Simulation summary

- B2 ScRu: PBEsol cell volume V 31.83 Å³, number of formula units Z 1
- TaNiCuZn (space group F-43m): PET-OMat-S (machine-learned potential) unit-cell volume (Z = 4) 215.8 Å³
- Ho3Fe4Ge4 (space group Immm): r2SCAN volume of the unit cell (22 atoms) 383.5 Å³, volume per atom 17.43 Å³
- AgAl4Si (space group P4/mmm): r2SCAN unit cell volume 109.2 Å³, number of atoms in the cell 6
- La3SnC (space group Pm-3m): r2SCAN+rVV10 volume of the conventional unit cell 140.7 Å³, number of atoms in the cell 5, volume per atom 28.14 Å³
- MgScAlO4 (space group R3m): r2SCAN unit cell volume (hexagonal axes, 21 atoms) 226.6 Å³
- Ti3Ag2Ga (space group P4/mmm): SG4 cell volume V (6 atoms) 95.57 Å³
- wurtzite InN (space group P63mc): MS2 unit cell volume 62.32 Å³, number of formula units Z 2, volume per atom 15.58 Å³
- SrCuIn (space group C2/m): r2SCAN unit cell volume 306.5 Å³, number of formula units Z 4
- CaTaO2N (space group P212121): r2SCAN+rVV10 unit cell volume (20 atoms) 243.2 Å³, volume per atom 12.16 Å³
- CdTh(AsO4)2 (space group I-4m2): r2SCAN unit cell volume 331.4 Å³, number of formula units Z 2
- Pb6WO6(BO3)2 (space group Cmcm): r2SCAN+rVV10 unit cell volume 1353 Å³, number of formula units Z 4
- beta-BaHfP2O8: r2SCAN+D3(BJ)-ATM cell volume V (12 atoms) 178.5 Å³
- AgCu5Sn2 (space group Amm2): PBEsol unit-cell volume (16 atoms) 234.2 Å³, volume per atom 14.64 Å³
- Ta2SiC (space group P63/mmc): LDA unit cell volume 106.2 Å³, number of formula units Z 2, volume per atom 13.27 Å³
- La2InGaO6 (space group C2/m): SevenNet-l3i5 (machine-learned potential) unit cell volume 266.7 Å³, number of formula units Z 2, volume per atom 13.34 Å³
- VReCl6 (space group R-3): r2SCAN+U conventional cell volume (hexagonal axes, 24 atoms) 530.4 Å³
- CeFe2Mg3 (space group P6/mmm): r2SCAN (remark: doubtful) unit cell volume (6 atoms) 124.7 Å³, volume per atom 20.79 Å³
- K2Mo3As3 (space group P-6m2): r2SCAN+rVV10 volume of the conventional unit cell (16 atoms) 389.8 Å³
- orthorhombic CaVO3 (space group Pnma): HSE06 unit cell volume (Z = 4) 214.0 Å³
- FeCoNi (space group Imm2): MEAM (force field) cell volume V (6 atoms) 68.19 Å³
- Sn2Ge2SSe3 (space group R3m): PBEsol (remark: doubtful: it relaxed to a cell whose proportions differ from the given one's by over 8%) unit cell volume (hexagonal axes) 561.1 Å³, number of formula units Z 3, volume per atom 23.38 Å³
- Na2Ge(OH)6 (space group R-3): r2SCAN+rVV10 unit cell volume (hexagonal axes, Z = 3) 373.0 Å³
- BiI2F (space group P-3m1): r2SCAN+rVV10 volume of the conventional unit cell (4 atoms) 116.4 Å³, volume per atom 29.10 Å³
- Cs2TlGaSe6 (space group Cm): HISS unit cell volume (20 atoms) 703.0 Å³
- Ag9In2Ga (space group P2/m): MACE-MPA-0 (machine-learned potential) (remark: doubtful) volume of the conventional unit cell 222.6 Å³, number of atoms in the cell 12
- In5Sb4Bi (space group R3m): PBEsol conventional cell volume (hexagonal axes) 1059 Å³, number of atoms in the cell 30
- InGa2AlO6 (space group Pmma): r2SCAN cell volume V 209.4 Å³, number of formula units Z 2, volume per atom 10.47 Å³
- NaMnO2 (space group P2/c): PBEsol conventional cell volume (Z = 2) 84.87 Å³, volume per atom 10.61 Å³
- CsMgSbCl6 (space group P312): PET-OMat-S (machine-learned potential) conventional cell volume 316.2 Å³, number of formula units Z 1
- α-GaPO4: PBEsol volume of the conventional unit cell (18 atoms) 233.1 Å³, volume per atom 12.95 Å³
- Os2SbAsTe2 (space group P-1): r2SCAN conventional cell volume (12 atoms) 257.0 Å³